Zn3STe2 in Imm2, #44
functional: Stillinger-Weber (force field)
unit cell volume (Z = 2): 305.1 Å³
volume per atom: 25.43 Å³

SrSnH6 in R-3, #148
functional: r2SCAN-L
unit cell volume (hexagonal axes): 270.3 Å³
number of formula units Z: 3

PbSnO2S in I4mm, #107
functional: SevenNet-0 (machine-learned potential)
unit cell volume (Z = 2): 167.7 Å³
volume per atom: 16.77 Å³

rock-salt strontium polonide
functional: PBEsol+D3
unit cell volume (8 atoms): 300.7 Å³